BiScSbO6 (space group P-31c) by r2SCAN → energy above hull 108 meV/atom, cohesive energy 4.85 eV/atom, states at Fermi level 0.30 per eV per atom, unenhanced Sommerfeld coefficient 6.30 mJ/(mol K²), density 6.73 g/cm³, formation energy with spin-orbit coupling -1.912 eV/atom
NiAu8Zn2 (space group C2/m) by r2SCAN → energy above hull 49 meV/atom, cohesive energy 3.24 eV/atom, states at Fermi level 0.37 per eV per atom, unenhanced Sommerfeld coefficient 9.5 mJ/(mol K²), density 16.38 g/cm³, formation energy with spin-orbit coupling -0.070 eV/atom
La2Co2Si2C (space group C2/m) by r2SCAN → energy above hull 9 meV/atom, cohesive energy 5.46 eV/atom, states at Fermi level 0.50 per eV per atom, unenhanced Sommerfeld coefficient 8.19 mJ/(mol K²), density 6.21 g/cm³
ScIr5Ga4 (space group P4/mmm) by r2SCAN → energy above hull 39 meV/atom, cohesive energy 5.69 eV/atom, states at Fermi level 0.25 per eV per atom, unenhanced Sommerfeld coefficient 5.8 mJ/(mol K²), density 14.8 g/cm³, formation energy with spin-orbit coupling -0.564 eV/atom
Y6Mg5Sn (space group Cmmm) by r2SCAN → energy above hull 25 meV/atom, cohesive energy 3.30 eV/atom, states at Fermi level 0.88 per eV per atom, unenhanced Sommerfeld coefficient 25.0 mJ/(mol K²), density 3.94 g/cm³, formation energy with spin-orbit coupling -0.254 eV/atom
Sc4Rh2In5 (space group P2/m) by r2SCAN → energy above hull 24 meV/atom, cohesive energy 4.22 eV/atom, states at Fermi level 0.51 per eV per atom, unenhanced Sommerfeld coefficient 13.2 mJ/(mol K²), density 6.87 g/cm³
Sr3CaGa2 (space group Immm) by r2SCAN → energy above hull 110 meV/atom, cohesive energy 2.44 eV/atom, states at Fermi level 0.63 per eV per atom, unenhanced Sommerfeld coefficient 8.88 mJ/(mol K²), density 3.41 g/cm³
Cs6Au2I2Br (space group C2/m) by r2SCAN+rVV10 → energy above hull 82 meV/atom, cohesive energy 2.59 eV/atom, states at Fermi level 0.05 per eV per atom, unenhanced Sommerfeld coefficient 1.2 mJ/(mol K²), density 4.17 g/cm³, formation energy with spin-orbit coupling -1.042 eV/atom